DFT results

## CaIn2P2 (space group P6_3/mmc, #194)
full matrix elements in PBEsol, on HSE06's bands results
electron mobility from full matrix elements: 350 cm²/(V s)
hole mobility from full matrix elements: 330 cm²/(V s)